Simulation summary

We ran r2SCAN+rVV10 on orthorhombic FeSe₂ and found that its cell volume V (6 atoms) is 97.62 Å³.

When Sm₅Fe₂Bi₆ (Pbam, No. 55) is calculated with DFT (PBE), the cell volume V is 774.0 Å³ and the number of formula units Z is 2.